Simulation summary

Task: estimate the DFT-r2SCAN result for BaGa2Al2 (space group P4/nmm, #129).
Answer: shear modulus G 38.0 GPa, E-modulus 92.8 GPa, Poisson ratio (ν) 0.22, theoretical density 4.84 g/cm³, bulk modulus under hydrostatic loading 55.4 GPa and universal anisotropy 0.07

Task: estimate the DFT-r2SCAN result for Ca3SeO6 (space group R-3, #148).
Answer: shear modulus G 51.9 GPa, E-modulus 136 GPa, Poisson ratio (ν) 0.31, theoretical density 3.74 g/cm³, bulk modulus under hydrostatic loading 117 GPa and universal anisotropy 0.27